Simulation summary

## hexagonal ScCo3B2 (#191)
r2SCAN results
ρλ figure of merit along the worst transport axis: 35.7 ×10⁻¹⁶ Ω m²

## monoclinic NbV2Se4 (#12)
r2SCAN results
hole effective mass at 30° from the c* axis: 0.84 m_0
hole effective mass along b: 0.87 m_0
m_h* at 11° from [10−1]: 2.3 m_0

## triclinic AgMnPO4 (#2)
HSE06 results
ε_∞: 3.28
refractive index: 1.81
birefringence δ: 0.015
reflectance in the transparent region below the gap: 0.083
optical polarizability: 8.88 Å³ per formula unit

## monoclinic KAuCdS2 (010) (#13), 16.0 Å slab
vdW-DF-C09 results
surface electron affinity χ: 2.85 eV

## monoclinic Ca2Ru2B2C (#12)
r2SCAN results
intensity reflection coefficient at 450 nm: 43 %
intensity reflection coefficient at 550 nm: 40 %
intensity reflection coefficient at 633 nm: 36 %
intensity reflection coefficient at 650 nm: 37 %

## cubic LaAlO3(110)/cubic CeO2(110) junction
r2SCAN+rVV10 results
ideal work of separation: 1.48 J m⁻²
minimum interfacial distance: 2.25 Å
interfacial dipole energy: 1.62 eV

## CaNbO2N (P21/c)
r2SCAN results
main component V_zz of the EFG tensor at Ca: -1.55 ×10²¹ V/m²
quadrupole asymmetry parameter for calcium: 0.83
abs(C_Q) for Ca: 1.52 MHz
Ca NQR frequency ν_NQR (highest line): 0.302 MHz
main component V_zz of the EFG tensor at N: -3.53 ×10²¹ V/m²
quadrupole asymmetry parameter for nitrogen: 0.35

## monoclinic Ag2Ga2Te3S (#5)
r2SCAN + spin-orbit coupling results
remark: The undoped crystal's own electrons and holes change the coefficient by 10 μV/K or more up to 10¹⁸ per cm³ at 900 K, and the second set's often at heavier doping and lower temperature too. Those values hang on the gap, and on giving electrons and holes the same relaxation time. r2SCAN usually makes a gap too narrow. HSE06 gives these bands a gap of 1.32 eV
undoped electrical conductivity over relaxation time at 600 K: 0.00064 ×10¹⁸ per Ω m s
undoped electrical conductivity over relaxation time at 900 K: 0.021 ×10¹⁸ per Ω m s

## triclinic Bi5GaSi6O21 (#1)
B3LYP results
calculated band gap E_g: 5.11 eV

## monoclinic Sr2LaNbO6 (#14), free holes
HSE06 + spin-orbit coupling results
remark: The holes are so heavy that they may hop rather than move in bands, which the calculation assumes
(PF/τ)_max (300 K): 15 ×10¹⁰ W/(m K² s)
(PF/τ)_max (600 K): 18 ×10¹⁰ W/(m K² s)

## SnS2/MoSeS vdW heterojunction
r2SCAN+rVV10 with HSE06 band edges results
CBO (top layer relative to the bottom layer): -0.552 eV

## rhombohedral V2Mo3 (#166)
r2SCAN results
wavelength of the dip in reflectivity: 400 nm
reflectance at the dip minimum: 54 %